DFT results

crystal  space group  system  functional  remark  result
Sc6Sn2O  P-3m1  -  DFT-r2SCAN  -  optical reflectivity R at 450 nm 39 %; optical reflectivity R at 550 nm 44 %; optical reflectivity R at 633 nm 46 %; optical reflectivity R at 650 nm 45 %
rhombohedral Zn<sub>2</sub>GaAl<sub>3</sub>O<sub>8</sub>  R-3m, No. 166  (0001) in-plane biaxial strain of -1.2%  DFT-r2SCAN  -  a-axis lattice constant 5.667 angstrom; length of lattice vector c 14.31 angstrom; density 5.124 g/cm3; mean nearest-neighbour (NN) spacing 1.914 angstrom; min. Zn–1NN distance 1.938 angstrom; distance from zinc to the furthest atom in its first coordination sphere 1.956 angstrom
trigonal AlAsO<sub>4</sub> (aluminum orthoarsenate)  P3<sub>1</sub>21, No. 152  F-for-O substitution, 6c site at fractional coordinates (0.11, 0.7, 0.28), growth optimized for forming this defect  r2SCAN with HSE06 band edges  -  E<sub>form</sub> at the VBM (q = +1) -1.43 eV; E<sub>form</sub> at the VBM (q = 0) 2.01 eV; E<sub>form</sub> at the VBM (q = -1) 5.79 eV
trigonal BaMn<sub>2</sub>F<sub>6</sub>  P-31m, No. 162  -  r2SCAN+U  -  average net Bader charge per Ba atom 1.76 e; average net Bader charge per Mn atom 1.64 e; average net Bader charge per F atom -0.84 e
orthorhombic Cs<sub>2</sub>MnVSe<sub>4</sub>  Fddd, No. 70  -  r2SCAN+rVV10  -  formation enthalpy -1.21 eV per atom
tetragonal Ru<sub>2</sub>NbSi  P4/mmm, No. 123  -  DFT-r2SCAN  -  formation enthalpy -0.52 eV per atom
W(110) on AlN(11−20) (wurtzite structure)  -  -  r2SCAN+rVV10  this method failed its lab check  ideal work of separation (W<sub>sep</sub>) 2.60 J m-2; work of adhesion (limited to the metal's work of cohesion) 2.60 J m-2; θ<sub>c</sub> 110 degrees
monoclinic In<sub>2</sub>Ga<sub>2</sub>Se<sub>3</sub>Te  Pm, No. 6  -  MACE-MPA-0+D3(BJ) (machine-learned potential)  -  formation enthalpy -0.47 eV per atom
tetragonal CaAs<sub>4</sub>  P4<sub>1</sub>2<sub>1</sub>2, No. 92  -  r2SCAN+rVV10  -  stiffness coefficient c<sub>11</sub> 54.3 GPa; stiffness coefficient c<sub>12</sub> 38.2 GPa; stiffness coefficient c<sub>13</sub> 33.5 GPa; stiffness coefficient c<sub>33</sub> 73.7 GPa; stiffness coefficient c<sub>44</sub> 20.4 GPa; stiffness coefficient c<sub>66</sub> 27.0 GPa
Y3Zn2Si4  C2/m  -  DFT-r2SCAN  -  shortest Zn–Si distance 2.33 angstrom; shortest Y–Si distance 3.04 angstrom
monoclinic HfSbS  C2/m, No. 12  -  DFT-HSE06  -  calculated band gap 0.00 eV
orthorhombic Pu<sub>2</sub>Al<sub>3</sub>Si<sub>4</sub>  Cmce, No. 64  (101) surface  the study of adsorption in BEEF-vdW (on RPBE's structures)  -  Bayesian error estimate σ for the adsorption energy of hydrogen (BEEF-vdW) 0.12 eV; Bayesian error estimate σ for the adsorption energy of sulfur (BEEF-vdW) 0.14 eV; Bayesian error estimate (BEEF-vdW) for the difference in hydrogen and sulfur adsorption energies 0.10 eV
rhombohedral TlNiF<sub>6</sub>  R-3, No. 148  -  DFT-r2SCAN  doubtful: two programs disagree under PBEsol  a-axis lattice constant 5.056 angstrom
orthorhombic BaCa<sub>2</sub>MoN<sub>4</sub>  Pbca, No. 61  -  DFT-HSE06  -  calculated minimum vertical gap between the valence and conduction bands 3.41 eV; bandgap calculated with spin–orbit coupling (SOC) 3.41 eV
tetragonal Pt<sub>2</sub>NiGe  I4/mcm, No. 140  -  DFT-r2SCAN  -  density 15.5 g/cm3
tetragonal Fe<sub>2</sub>RuZnN  P4/mmm, No. 123  -  DFT-r2SCAN  -  2p-projected electron count per N site in the occupied bands 4.2; DOS-weighted average of E − E<sub>F</sub> over occupied N 2p states -7.20 eV